{"formula": "intermetallic ZrTaTi6", "sg": "Amm2", "xc": "PBEsol", "enthalpy of formation [eV/atom]": 0.1}
{"formula": "hafnium copper oxide Hf4Cu2O", "sg": "Fd-3m", "xc": "r2SCAN", "enthalpy of formation [eV/atom]": -0.9}
{"formula": "ScPt2Sn", "sg": "P4/mmm", "xc": "HSE06", "enthalpy of formation [eV/atom]": -1.0}
{"formula": "zirconium cobalt silicide ZrCoSi2", "sg": "Immm", "xc": "r2SCAN", "enthalpy of formation [eV/atom]": -0.7}
{"formula": "Cd2H2O3", "sg": "P-3m1", "xc": "r²SCAN+rVV10", "enthalpy of formation [eV/atom]": -1.2}
{"formula": "Hf2TiNiPd3As4", "sg": "Pm", "xc": "r2SCAN", "enthalpy of formation [eV/atom]": -0.8}
{"formula": "nickel monogermanide (NiGe)", "sg": "P63/mmc", "xc": "r2SCAN", "enthalpy of formation [eV/atom]": -0.2}
{"formula": "rhodium tin sulfide RhSnS", "sg": "P21/c", "xc": "optB88-vdW", "enthalpy of formation [eV/atom]": -0.6}
{"formula": "intermetallic Sr11In3Ga4", "sg": "Fm-3m", "xc": "r2SCAN", "enthalpy of formation [eV/atom]": -0.4}
{"formula": "TaSi2CGe2", "sg": "Imm2", "xc": "HSE06", "enthalpy of formation [eV/atom]": 0.3}
{"formula": "sodium mercury bromide NaHg2Br", "sg": "Cmcm", "xc": "r²SCAN+rVV10", "enthalpy of formation [eV/atom]": -0.8}
{"formula": "trisodium arsenide (Na3As)", "sg": "Fm-3m", "expt.": "Na3As (P63/mmc): formation enthalpy = -217.7 kJ/mol", "xc": "r2SCAN", "enthalpy of formation [eV/atom]": -0.5}